{"compound": "glassy Si24C48N11H17 (at.%, density 2.018 g/cm³)", "method": "r2SCAN+rVV10", "remark": "a learned potential made the glass", "pressure P [GPa]": -2.4}
{"compound": "amorphous N55Si30B15 at 2.854 g/cm³", "method": "r2SCAN+rVV10", "remark": "a learned potential made the glass", "pressure P [GPa]": -3.8}
{"compound": "glassy Si74C13N13 (at.%, density 2.398 g/cm³)", "method": "r2SCAN+rVV10", "remark": "a learned potential made the glass", "pressure P [GPa]": -4.7}
{"compound": "glassy Si66N34 (at.%, density 2.551 g/cm³)", "method": "r2SCAN+rVV10", "remark": "a learned potential made the glass", "pressure P [GPa]": -2.1}
{"compound": "glassy Si57H43 (at.%, density 1.769 g/cm³)", "method": "r2SCAN+rVV10", "remark": "a learned potential made the glass", "pressure P [GPa]": 1.5}
{"compound": "glassy Si31C51H18 (at.%, density 2.512 g/cm³)", "method": "r2SCAN+rVV10", "remark": "a learned potential made the glass", "pressure P [GPa]": -1.1}
{"compound": "glassy Si27C33N13H27 (at.%, density 2.168 g/cm³)", "method": "r2SCAN+rVV10", "remark": "a learned potential made the glass", "pressure P [GPa]": -0.7}